DFT results

r²SCAN predicts that CaBeO2 (space group P3121) has an energy above hull of 33 meV/atom, a cohesive energy of 5.96 eV/atom and a density of 3.21 g/cm³.
r²SCAN predicts that SrAg2MgF6 (space group P2_1/c, #14) has an energy above hull of 65 meV/atom, a cohesive energy of 4.28 eV/atom and a density of 5.12 g/cm³.